DFT results

MnCu<sub>8</sub>Zn<sub>2</sub> (No. 2) was studied in r²SCAN, where its net magnetic moment equals 0.0 μB/atom. the Rb<sub>2</sub>SnCl<sub>6</sub> (110) surface (No. 225) (terminated by 2 Cl over Rb<sub>2</sub>SnCl<sub>2</sub>, from the bulk band edges) was studied in HSE06, where its surface electron affinity equals 4.5 eV.